Calculated properties

r2SCAN+rVV10 gives TmWO3(PO4) (P21) an atomic volume of 13 A^3/atom. PBEsol predicts that orthorhombic Bi6Ca4O13 (#38) (at 15 GPa) has an atomic volume of 14 A^3/atom.